First-principles data

With DFT (r2SCAN), we obtain for BaNiTe3 [P-1, No. 2] (remark: the magnetic order is undecided) a maximum magnetic moment on an individual atom of 0.99 μB, a spontaneous magnetization of 0.08 T, an abs(P(E_F)) of 74 % and a ferromagnetic stabilization energy relative to the lowest competing magnetic order of 0.0 meV per magnetic atom.
With DFT (r2SCAN), we obtain for NaLaReTcO6 [R3] a maximum magnetic moment on an individual atom of 1.40 μB and a spontaneous magnetization of 0.00 T.
Calculations on RuO3 [P21212, No. 18] with r²SCAN+rVV10 yield a maximum magnetic moment on an individual atom of 0.97 μB, a spontaneous magnetization of 0.00 T and an abs(P(E_F)) of 0.00 %.
With DFT (r2SCAN), we obtain for ScMgNi5 [P-3m1, No. 164] (remark: the magnetic order is undecided) a maximum magnetic moment on an individual atom of 0.50 μB, a spontaneous magnetization of 0.16 T, an abs(P(E_F)) of 33 % and a ferromagnetic stabilization energy relative to the lowest competing magnetic order of 0.0 meV per magnetic atom.
With r²SCAN0, we obtain for Ag8Bi7VF32 [I4/mmm, No. 139] (remark: the magnetic order is undecided) a maximum magnetic moment on an individual atom of 1.68 μB and a spontaneous magnetization of 0.03 T.
With DFT (r2SCAN), we obtain for Fe6Ga [R-3m] a maximum magnetic moment on an individual atom of 2.77 μB, a spontaneous magnetization of 2.13 T, an abs(P(E_F)) of 22 % and a ferromagnetic stabilization energy relative to the lowest competing magnetic order of 68 meV per magnetic atom.
Calculations on Ba2BiMgO6 [Fm-3m, No. 225] with DFT (r2SCAN) yield a maximum magnetic moment on an individual atom of 0.17 μB, a spontaneous magnetization of 0.08 T, an abs(P(E_F)) of 100 % and a ferromagnetic stabilization energy relative to the lowest competing magnetic order of 8 meV per magnetic atom.
With r²SCAN+rVV10, we obtain for Ba2SrIr [Cmcm, No. 63] a maximum magnetic moment on an individual atom of 0.04 μB, a spontaneous magnetization of 0.01 T and an abs(P(E_F)) of 3 %.
With PBE0, we obtain for Ba8RuTa15O48 [P312] (remark: the magnetic order is undecided) a maximum magnetic moment on an individual atom of 1.69 μB and a spontaneous magnetization of 0.03 T.
With DFT (r2SCAN), we obtain for HfAg [Cmcm, No. 63] (remark: the magnetic order is undecided) a maximum magnetic moment on an individual atom of 0.26 μB, a spontaneous magnetization of 0.00 T and an abs(P(E_F)) of 0.00 %.
Calculations on YSnRuO6 [P-31c] with DFT (r2SCAN) yield a maximum magnetic moment on an individual atom of 1.58 μB, a spontaneous magnetization of 0.00 T and a ferromagnetic stabilization energy relative to the lowest competing magnetic order of -32 meV per magnetic atom.
With DFT (r2SCAN), we obtain for YV6W [P-1, No. 2] a maximum magnetic moment on an individual atom of 1.72 μB, a spontaneous magnetization of 0.00 T and an abs(P(E_F)) of 0.00 %.
Calculations on U2TiC2 [Cmce] with DFT (r2SCAN) yield a maximum magnetic moment on an individual atom of 0.56 μB, a spontaneous magnetization of 0.00 T, an abs(P(E_F)) of 0.00 % and a ferromagnetic stabilization energy relative to the lowest competing magnetic order of -5 meV per magnetic atom.
With DFT (r2SCAN), we obtain for SmScFe2Si2 [P4/nmm, No. 129] (remark: 4f moments left out) a maximum magnetic moment on an individual atom of 2.60 μB, a spontaneous magnetization of 0.50 T, an abs(P(E_F)) of 3 % and a ferromagnetic stabilization energy relative to the lowest competing magnetic order of 10 meV per magnetic atom.
Calculations on SrAgAl [P63/mmc, No. 194] with DFT (r2SCAN) yield a maximum magnetic moment on an individual atom of 0.08 μB, a spontaneous magnetization of 0.00 T, an abs(P(E_F)) of 0.00 % and a ferromagnetic stabilization energy relative to the lowest competing magnetic order of -16 meV per magnetic atom.
With DFT (r2SCAN), we obtain for ThCo2Ni3 [Cmmm] a maximum magnetic moment on an individual atom of 1.69 μB, a spontaneous magnetization of 0.48 T, an abs(P(E_F)) of 59 % and a ferromagnetic stabilization energy relative to the lowest competing magnetic order of 17 meV per magnetic atom.